formula & symmetry & functional & remark & result \\
\hline
IrAlO4 & I41md & rMS-RPBEl & - & cell volume V (24 atoms) 239.5 Å³ \\
AlCrCd$_4$O$_7$ & #194 & PBE+U & - & conventional cell volume (26 atoms) 361.9 Å³ \\
InHg & #166 & PET-OMAD-S (machine-learned potential) & - & conventional cell volume (hexagonal axes) 147.3 Å³; number of atoms in the cell 6 \\
InAg$_2$Au & #225 & PBE & - & conventional cell volume (Z = 4) 304.4 Å³ \\
Mg2Sn3O8 & C2/m & rigid-ion Morse (force field) & - & volume of the unit cell (Z = 2) 324.6 Å³ \\
ZnCdO$_2$ & #122 & PBEsol & - & cell volume 219.7 Å³; number of formula units Z 4 \\
FeMn & #123 & r2SCAN & - & unit cell volume (Z = 1) 25.36 Å³ \\
Mo$_6$Os$_2$Cs$_2$O$_{27}$ & #147 & r²SCAN+U & - & cell volume V (37 atoms) 740.0 Å³ \\
Zr4PtCu & Cmmm & MACE-MPA-0 (machine-learned potential) & - & unit cell volume (Z = 2) 237.0 Å³; volume per atom 19.75 Å³ \\
Al$_4$GeC$_2$ & #164 & r2SCAN & - & unit-cell volume 958.3 Å³; number of formula units Z 10 \\
Sn$_4$MgO$_5$ & #186 & SevenNet-l3i5 (machine-learned potential) & doubtful: it relaxed to a cell whose proportions differ from the given one's by over 8% & unit cell volume (Z = 2) 415.5 Å³; volume per atom 20.77 Å³ \\
AlLi$_7$ & #2 & r2SCAN & - & volume of the conventional unit cell 148.6 Å³; number of atoms in the cell 8; volume per atom 18.58 Å³ \\
beta-diplatinum silicide & - & PBEsol & - & conventional cell volume (9 atoms) 129.3 Å³ \\
Cs2HgTe2 & Ibam & PBE & - & volume of the conventional unit cell 962.0 Å³; number of formula units Z 4 \\
BiMg$_3$ & #221 & PBEsol & - & unit cell volume (Z = 1) 94.98 Å³ \\
γ-indium monoselenide & #160 & PBE+D3(BJ) & - & conventional cell volume (hexagonal axes) 351.6 Å³; number of formula units Z 6 \\
L10 NiFe & P4/mmm & EAM (force field) & - & unit cell volume 22.67 Å³; number of atoms in the cell 2 \\
RbCsH$_2$I$_4$ & #97 & WC & - & volume of the unit cell 630.0 Å³; number of formula units Z 2 \\
VScLiO$_4$ & #74 & r²SCAN+U & - & conventional cell volume 308.3 Å³; number of atoms in the cell 28 \\
cubic perovskite barium metaplumbate & - & CHGNet 0.3.0 (machine-learned potential) & - & unit cell volume (Z = 1) 83.20 Å³; volume per atom 16.64 Å³ \\
Ga$_2$BeI$_4$ & #4 & r2SCAN & - & unit cell volume 502.5 Å³; number of formula units Z 2 \\
Hf$_8$GeTe$_7$Se$_{32}$ & #12 & LDA & - & conventional cell volume (96 atoms) 2363 Å³ \\
Zr$_5$CaC$_3$ & #123 & r2SCAN & - & conventional cell volume 160.6 Å³; number of atoms in the cell 9 \\
Ti$_6$BP$_2$ & #189 & PBEsol & - & unit cell volume 122.6 Å³; number of formula units Z 1 \\